Simulation summary

[r²SCAN] AuCsGa2 in Cmcm: maximum ρλ over the transport axes = 123 ×10⁻¹⁶ Ω m²
[r²SCAN] MoSc in Imma: maximum ρλ over the transport axes = 24.6 ×10⁻¹⁶ Ω m²